Computed values

Within r2SCAN+rVV10, C<sub>9</sub>H<sub>10</sub>O<sub>3</sub> (P2<sub>1</sub>, No. 4) is found to have an energy above hull of 180 meV/atom, a cohesive energy of 4.92 eV/atom and a density of 1.40 g/cm³.
K<sub>2</sub>Mg<sub>5</sub>Sn<sub>3</sub> (I4/mmm, No. 139) was studied in HSE06+SOC, where its undoped Seebeck coefficient (a, 300 K) equals 16 μV/K, its undoped Seebeck coefficient (a, 600 K) equals -24 μV/K, its undoped Seebeck coefficient (a, 900 K) equals -46 μV/K, its undoped Seebeck coefficient (c, 300 K) equals 78 μV/K and its undoped Seebeck coefficient (c, 600 K) equals 52 μV/K.